First-principles data

* rhombohedral TmTlS2 in No. 166: r2SCAN+rVV10 and r2SCAN vibrational frequency with the highest IR intensity 181 cm⁻¹, I_IR of the strongest band 1220 km/mol, sum of infrared (IR) band intensities 1901 km/mol, highest polar longitudinal optical phonon frequency 296 cm⁻¹
* type-d potassium copper fluoride: r2SCAN and HSE06 vibrational frequency with the highest IR intensity 493 cm⁻¹, I_IR of the strongest band 329 km/mol, sum of infrared (IR) band intensities 984 km/mol, highest polar longitudinal optical phonon frequency 565 cm⁻¹
* CN in Pnnm: r²SCAN vibrational frequency with the highest IR intensity 1289 cm⁻¹, I_IR of the strongest band 398 km/mol, sum of infrared (IR) band intensities 1160 km/mol, highest polar longitudinal optical phonon frequency 1413 cm⁻¹
* Mn2VO3(PO4) in Cm: r2SCAN+U and HSE06 vibrational frequency with the highest IR intensity 823 cm⁻¹, I_IR of the strongest band 1646 km/mol, sum of infrared (IR) band intensities 10408 km/mol, highest polar longitudinal optical phonon frequency 1131 cm⁻¹
* Ba2GeAs2 in P21/c: r2SCAN+rVV10 and r2SCAN vibrational frequency with the highest IR intensity 272 cm⁻¹, I_IR of the strongest band 208 km/mol, sum of infrared (IR) band intensities 1050 km/mol, highest polar longitudinal optical phonon frequency 284 cm⁻¹
* orthorhombic AgPSe2 in No. 19: r2SCAN+rVV10 and r2SCAN vibrational frequency with the highest IR intensity 299 cm⁻¹, I_IR of the strongest band 225 km/mol, sum of infrared (IR) band intensities 527 km/mol, highest polar longitudinal optical phonon frequency 382 cm⁻¹
* MnMgO3 ilmenite: r2SCAN+U and HSE06 vibrational frequency with the highest IR intensity 504 cm⁻¹, I_IR of the strongest band 2395 km/mol, sum of infrared (IR) band intensities 4135 km/mol, highest polar longitudinal optical phonon frequency 746 cm⁻¹
* Cu2HfS3 in P21/m: r²SCAN vibrational frequency with the highest IR intensity 167 cm⁻¹, I_IR of the strongest band 891 km/mol, sum of infrared (IR) band intensities 1845 km/mol, highest polar longitudinal optical phonon frequency 401 cm⁻¹